DFT results

With DFT (r2SCAN), we obtain for the (11-20) surface of Ba3LaAgMn2O9 [P321] an E_surf of 0.83 J/m^2.
Calculations on one barium and one silicon atom with their lattice sites swapped in barium tetragermanate-type BaO9Si4 [P321] (charge: 0) with DFT (r2SCAN) (remark: ends as another defect, in which an exchanged atom lies far from the site that it was given) yield a formation energy of a close antisite pair of 7.14 eV.
Calculations on CeZrF7 [P21] with r2SCAN+U yield a saturation magnetisation μ_0M_s of 0.076 T.
Calculations on Mn5Ni3PdPt [Amm2] with hybrid DFT (HSE06) yield a magnetic moment per atom of 2.38 μB per atom.
Calculations on the MnCl2 homobilayer with r2SCAN+rVV10 (remark: this method failed a lab check: normal stiffness) yield an out-of-plane interlayer force constant per unit area of 44.2 GPa/nm.
With DFT (r2SCAN), we obtain for GaSc3Zn2 [P-3m1] a magnetic moment per atom of 0.00 μB per atom.
Calculations on K_Ba in BaCl6Pt [C2/c] with r2SCAN+rVV10 with HSE06 band edges (remark: further charges may be stable) yield a ZPL of the conduction-band-to-defect transition (initial charge state 0) of 2.13 eV, a relaxation energy for electron capture in charge state 0 of 0.74 eV, an average phonon energy for electron capture in charge state 0 of 21 meV, a S (Huang–Rhys, lower bound) for e⁻ capture at q = 0 of 35.7, a classical barrier height Eb for radiationless electron capture at defect charge 0 of 0.66 eV and a peak photon energy emitted if electron capture by the 0 charge state is radiative of 1.39 eV.
With r2SCAN+rVV10 with HSE06 band edges, we obtain for Se vacancy in Ag2HgSnSe3S [Cm] (site 2a at 0.65 0 0.22, in the growth that favours it most) (remark: further charges may be stable) a defect formation energy ΔHD,q (q = +2, EF = EV) of 0.99 eV and a defect formation energy ΔHD,q (q = 0, EF = EV) of 1.39 eV.
Calculations on CuO4Ru [I41/a] with r2SCAN+U+rVV10 yield an unscreened Drude plasma energy of 2.56 eV, a minimum unscreened plasma energy over polarizations of 1.77 eV, a first (lowest) plasmon energy of 8.73 eV, a solar absorptance of an opaque sample of 65 %, a daylight transmittance of a 10 nm film of 38 % and an energy width ΔE of the hyperbolic window of 0.00 eV.
Calculations on Mg4Pt5Ga [P4/mmm] with DFT (r2SCAN) yield a L* value of 81, an a* of 2, a color parameter b* of 3 and a CIELAB chroma C* of 3.
Calculations on the H_i–In_Ga center in AsGa with hybrid DFT (HSE06) yield a (1+/1-) CTL above the VBM of 0.88 eV and a (1+/1-) CTL below the CBM of 0.47 eV.
With DFT (PBEsol), we obtain for CaClCs2I3 [Immm] a direction-averaged optical dielectric constant of 3.170 and a long-wavelength index of refraction (isotropic average) of 1.780.
With DFT (PBEsol), we obtain for NbRb3SeTe3 [R3m] (biaxial ε∥ = +1.2%, (0001) plane) (remark: doubtful) a static dielectric constant of 9.3.
With r2SCAN, against HSE06's band edges, we obtain for Cl_i in Al2Cu2S3Te [C2] a donor depth below Ec of 2.01 eV, an acceptor charge transition level referenced to the VBM of 0.96 eV and a distance of the deepest charge transition level from the closer band edge of 0.96 eV.
With r2SCAN and PBEsol+U, we obtain for MgScCrS4 [Imma] a high-frequency dielectric constant of 7.29, a phonon contribution to the static permittivity of 5.53, a refractive index of 2.70, a linear birefringence of 0.095, a reflectivity below the band gap of 0.211 and an electronic dipole polarizability of 22.9 Å³ per formula unit.
With DFT (r2SCAN), we obtain for Ag2Al9Ba3 [Immm] (remark: metallic, and in good metals electrons carry most of the heat) a Pugh's ratio B/G of 1.46, a longitudinal sound velocity of 4.73 km s⁻¹, a speed of sound (transverse waves) of 2.83 km s⁻¹, an average acoustic velocity of 3.13 km s⁻¹, a ΘD of 325 K and a minimum lattice contribution to the thermal conductivity of 0.70 W/(m·K).
Calculations on Va_O in MgO2Zn [P3m1] (Wyckoff 1a (0, 0, 0.61), at the chemical potential limit that most favors the defect) with r2SCAN with HSE06 band edges (remark: further charges may be stable) yield a defect formation energy E^f for a mid-gap Fermi level of 0.93 eV.
Calculations on the CuAl (001) (C2/m)/RuAl (110) (Pm-3m) interface, fit 4 with r2SCAN+rVV10 yield a work of separation W_sep of 3.63 J/m^2, a minimum interfacial distance of 2.38 Å and a contact potential difference of -0.756 eV.
Calculations on WSSe [R3m] (+1.5% biaxial strain in the (0001) plane, other dimensions held) with r2SCAN+D3(BJ) yield a frequency of the lowest Γ-point optical mode (negative values denote imaginary frequencies) of 202.7 cm-1.
Calculations on InRu5Si2Zr2 [P4/mbm] with DFT (r2SCAN) yield a zirconium 4d density of states at the Fermi energy per eV per zirconium atom of 0.28, a ruthenium 4d density of states at the Fermi energy per eV per ruthenium atom of 0.48, an indium 5s density of states at the Fermi energy per eV per indium atom of 0.013, an indium 5p density of states at the Fermi energy per eV per indium atom of 0.11 and a silicon 3p density of states at the Fermi energy per eV per silicon atom of 0.11.
With DFT (r2SCAN), we obtain for Sr2In5Sn [I4mm] a closest In–In contact distance of 2.99 Å, a shortest In–Sn distance of 3.08 Å and a shortest Sr–Sn distance of 3.44 Å.
With r2SCAN with HSE06 band edges, we obtain for Ga on Ge's site in Ca2Ge [Pnma] (in the growth that favours it most) a defect formation energy ΔHD,q (q = 0, EF = EV) of 0.36 eV and a defect formation energy ΔHD,q (q = -1, EF = EV) of 0.59 eV.
With DFT (r2SCAN), we obtain for KLaO2 [R-3m] (at 300 K) a 50% thermal conductivity accumulation frequency of 67 cm-1 and a 90% thermal conductivity accumulation frequency of 158 cm-1.
Calculations on AlIn2O6Sc [R3] with DFT (r2SCAN) yield a Fröhlich polaron constant α of conduction electrons of 1.34, a polaron binding energy for electrons of 108 meV, a polaron-renormalized electron effective mass of 0.45 mₑ, a hole Fröhlich parameter αh of 4.70, an E_bind of the hole polaron of 398 meV and a polaron mass for holes of 15 mₑ.